First-principles data

TiS3(001)/SiC(110) [F-43m] | r2SCAN+rVV10 with HSE06 band edges | valence band offset of TiS3 with respect to SiC: 0.91 eV | conduction band offset of TiS3 with respect to SiC: -0.23 eV
K2NaCuF6 elpasolite | r2SCAN | principal component of the electric field gradient at the fluorine site: 12.1 ×10²¹ V/m² | quadrupole asymmetry parameter for fluorine: 0.00
Cu3Au2Be2 (space group No. 12) | r2SCAN | DOS at the Fermi level: 0.24 per eV per atom
LiYPdSn (space group No. 216) | PBEsol | lowest zone-centre optic mode frequency (negative when imaginary): 131.8 cm⁻¹ | extraordinary minus ordinary refractive index: 0.000
K3H2F (space group No. 139), neutral H vacancy defect, calculated in a cell of 30 atoms | r2SCAN | net spin magnetisation per cell: 1 μB | largest atomic spin magnetic moment: 0.021 μB
wurtzite MnO | HISS (remark: not the ground state) | lowest zone-centre optic mode frequency (negative when imaginary): 109.7 cm⁻¹
AgS (space group No. 61) | r2SCAN+rVV10 | net magnetic moment μ: 0.00 Bohr magnetons per atom
CaCo2Mn4O12 (space group No. 5) | r2SCAN+U+rVV10 | electron affinity of the monolayer: 6.28 eV | net magnetic moment of the monolayer: 12 μB per formula unit | out-of-plane distance between a layer's outermost nuclei: 7.39 angstrom | interlayer distance in the bulk crystal: 9.97 angstrom | shortest distance between atoms in adjacent layers: 2.95 angstrom